At the r2SCAN level, Ni2Pt (Pnma) shows a mean Bader basin volume (Ni) of 10.2 Å³ and a mean Bader basin volume (Pt) of 16.5 Å³.
At the r²SCAN+U level, high-pressure (VO)2P2O7 shows a mean Bader basin volume (V) of 7.3 Å³, a mean Bader basin volume (P) of 2.8 Å³ and a mean Bader basin volume (O) of 14.3 Å³.
At the r2SCAN level, Cs2PdClF3 (Amm2) shows a mean Bader basin volume (Cs) of 35.4 Å³, a mean Bader basin volume (Pd) of 20.7 Å³, a mean Bader basin volume (Cl) of 32.7 Å³ and a mean Bader basin volume (F) of 15.7 Å³.
According to r2SCAN, Sc4TiO4Se4 (C2/m) has a mean Bader basin volume (Sc) of 9.6 Å³, a mean Bader basin volume (Ti) of 8.5 Å³, a mean Bader basin volume (O) of 11.5 Å³ and a mean Bader basin volume (Se) of 30.5 Å³.
At the r²SCAN+rVV10 level, BaCeCuS3 (Cmcm) shows a mean Bader basin volume (Ba) of 26.3 Å³, a mean Bader basin volume (Ce) of 19.6 Å³, a mean Bader basin volume (Cu) of 13.9 Å³ and a mean Bader basin volume (S) of 28.7 Å³.
According to r2SCAN, MnPdAu2 (I-4m2) has a mean Bader basin volume (Mn) of 11.0 Å³, a mean Bader basin volume (Pd) of 16.3 Å³ and a mean Bader basin volume (Au) of 18.7 Å³.
According to r²SCAN+rVV10, C4H12CaO10 (P-1) has a mean Bader basin volume (Ca) of 11.6 Å³, a mean Bader basin volume (H) of 2.5 Å³, a mean Bader basin volume (C) of 5.5 Å³ and a mean Bader basin volume (O) of 16.4 Å³.
According to r2SCAN, PdTiO4 (I41md) has a mean Bader basin volume (Pd) of 10.8 Å³, a mean Bader basin volume (Ti) of 6.8 Å³ and a mean Bader basin volume (O) of 11.4 Å³.
At the r²SCAN+rVV10 level, GaSe2 (P1) shows a mean Bader basin volume (Ga) of 13.8 Å³ and a mean Bader basin volume (Se) of 31.1 Å³.
According to r2SCAN, NiPt (Cmmm) has a mean Bader basin volume (Ni) of 10.9 Å³ and a mean Bader basin volume (Pt) of 15.7 Å³.
At the r²SCAN+rVV10 level, Cs2LiIrBr6 (P-3m1) shows a mean Bader basin volume (Cs) of 37.3 Å³, a mean Bader basin volume (Li) of 3.6 Å³, a mean Bader basin volume (Ir) of 16.4 Å³ and a mean Bader basin volume (Br) of 34.6 Å³.
At the r2SCAN level, Mg2NbNi3Sb3 (Cc) shows a mean Bader basin volume (Mg) of 5.9 Å³, a mean Bader basin volume (Nb) of 15.4 Å³, a mean Bader basin volume (Ni) of 16.9 Å³ and a mean Bader basin volume (Sb) of 28.1 Å³.
According to r²SCAN+rVV10, C16H10HgN4O2 (P-1) has a mean Bader basin volume (Hg) of 23.0 Å³, a mean Bader basin volume (C) of 9.3 Å³, a mean Bader basin volume (O) of 17.3 Å³, a mean Bader basin volume (N) of 13.8 Å³ and a mean Bader basin volume (H) of 6.7 Å³.
At the r²SCAN+rVV10 level, C3H5N9O4 (P21/m) shows a mean Bader basin volume (C) of 4.9 Å³, a mean Bader basin volume (H) of 2.1 Å³, a mean Bader basin volume (O) of 15.6 Å³ and a mean Bader basin volume (N) of 11.6 Å³.
According to r²SCAN+rVV10, TlGeAsTe3 (P21/m) has a mean Bader basin volume (Tl) of 30.8 Å³, a mean Bader basin volume (Ge) of 20.8 Å³, a mean Bader basin volume (As) of 19.7 Å³ and a mean Bader basin volume (Te) of 36.2 Å³.
At the r2SCAN level, Sc3NiIn (P63/mmc) shows a mean Bader basin volume (Sc) of 13.8 Å³, a mean Bader basin volume (Ni) of 22.2 Å³ and a mean Bader basin volume (In) of 42.5 Å³.